Calculated properties

According to r2SCAN+rVV10, VCr2CoAs3 [C2/m, monoclinic] has a unit cell volume (28 atoms) of 425.9 Å³ and a volume per atom of 15.21 Å³. At the PBE0 level, ilmenite KSbO3 shows a volume of the conventional unit cell (hexagonal axes) of 462.9 Å³ and a number of formula units Z of 6. At the AM05 level, Ca2PdO4 [Cmmm, orthorhombic] shows a conventional cell volume of 199.6 Å³ and a number of atoms in the cell of 14. At the DFT (PBEsol) level, Y4SeS3Te2 [C2] shows a unit cell volume of 591.5 Å³, a number of atoms in the cell of 20 and a volume per atom of 29.58 Å³. According to r2SCAN+rVV10, AgBe2AlTe4 [I-4, tetragonal] has a unit cell volume of 415.8 Å³ and a number of formula units Z of 2. According to DFT (PBEsol), InGaAl4N6 [Cm, monoclinic] has a unit-cell volume of 272.7 Å³, a number of atoms in the cell of 24 and a volume per atom of 11.36 Å³. At the WC level, KRbIn2As2O [Cm, monoclinic] shows a volume of the conventional unit cell (Z = 2) of 373.7 Å³. According to DFT (PBEsol), Ga2O3 [C2/m, monoclinic] has a unit cell volume (30 atoms) of 330.8 Å³. At the rev-vdW-DF2 level, CsBaLaTe7 [Cmcm] shows a cell volume V of 1493 Å³ and a number of formula units Z of 4. According to B3LYP, CoSb3 [Im-3, cubic] has a unit cell volume of 775.4 Å³ and a number of formula units Z of 8. At the PET-OMat-S (machine-learned potential) level, IrAuCu4 [Pmmm, orthorhombic] shows a volume of the unit cell (6 atoms) of 80.56 Å³. At the revTPSS level, Rb2Li2OBr2 [I4/mmm, tetragonal] shows a unit cell volume (Z = 2) of 345.6 Å³. According to MACE-MPA-0 (machine-learned potential), In2AlPSb2 [Imm2, orthorhombic] has a unit cell volume of 361.8 Å³ and a number of formula units Z of 2. According to r2SCAN meta-GGA, Li4Cd2P2Se [P-3m1] has a volume of the conventional unit cell of 168.9 Å³, a number of formula units Z of 1 and a volume per atom of 18.77 Å³. According to r2SCAN+rVV10, CaPb2O2Cl2 [C2/m, monoclinic] has a volume of the conventional unit cell (14 atoms) of 311.5 Å³. According to r2SCAN+rVV10, ilmenite-type ZnTiO3 [R-3, rhombohedral] has a unit cell volume (hexagonal axes) of 306.4 Å³ and a number of formula units Z of 6. At the HSE06 hybrid DFT level, Nb2GaAl3 [R-3m, rhombohedral] shows a unit cell volume (hexagonal axes) of 279.6 Å³ and a number of atoms in the cell of 18. At the r2SCAN+U level, Ca2NiTa2O8 [C2/c] shows a cell volume of 627.6 Å³ and a number of formula units Z of 4. At the DFT (PBEsol) level, FeSbSe [P21/c, monoclinic] shows a unit-cell volume (Z = 4) of 209.5 Å³. At the r2SCAN+U level, PbCuHgO4 [Imma, orthorhombic] shows a cell volume V (28 atoms) of 385.8 Å³. At the r2SCAN meta-GGA level, Na2Ca3US6 [C2/m] shows a unit cell volume (24 atoms) of 551.0 Å³. At the PET-OMAD-S (machine-learned potential) level, Sc2CS [P3m1, trigonal] shows a unit cell volume of 78.01 Å³ and a number of formula units Z of 1. According to r2SCAN+rVV10, Rb2MgZnCl6 [R-3m, rhombohedral] has a unit cell volume (hexagonal axes, 60 atoms) of 1484 Å³ and a volume per atom of 24.74 Å³. At the HSE06 hybrid DFT level, Ba2ScBiN6 [P4/mmm, tetragonal] shows a unit-cell volume of 159.5 Å³, a number of atoms in the cell of 10 and a volume per atom of 15.95 Å³. According to r2SCAN meta-GGA, Pb2GaNbO6 [Amm2, orthorhombic] has a volume of the unit cell (Z = 2) of 257.4 Å³. At the PET-OMAD-S (machine-learned potential) level, Mn3Ir [P63/mmc] shows a unit cell volume (Z = 2) of 89.99 Å³. According to r2SCAN meta-GGA, Ba2LaF7 [P63/mmc, hexagonal] has a unit cell volume (20 atoms) of 344.2 Å³. According to vdW-DF-cx, MgHg2Se2Te [Imm2, orthorhombic] has a cell volume V of 369.2 Å³, a number of formula units Z of 2 and a volume per atom of 30.77 Å³. According to HISS, Zr2NiSi3 [P63/mmc, hexagonal] has a unit cell volume (12 atoms) of 173.1 Å³. At the r2SCAN+U level, CsLi2CeCl6 [R-3, rhombohedral] shows a unit cell volume (hexagonal axes) of 980.1 Å³, a number of atoms in the cell of 30 and a volume per atom of 32.67 Å³. At the DFT (PBEsol) level, Ga3AlNP3 [Pmm2, orthorhombic] shows a cell volume V of 139.1 Å³, a number of formula units Z of 1 and a volume per atom of 17.39 Å³. According to r2SCAN meta-GGA, Sc3TiNi4 [P4/mmm, tetragonal] has a unit cell volume of 120.4 Å³ and a number of formula units Z of 1.